First-principles data

| Crystal | Theory | VBO (Ba₄As₂O relative to InF₃) [eV] | CBO (Ba₄As₂O relative to InF₃) [eV] |
|---|---|---|---|
| tetragonal Ba₄As₂O(001)/rhombohedral InF₃(101̄4) heterostructure, coincidence cell 2 | r2SCAN+rVV10 with HSE06 band edges | 5.80 | 0.490 |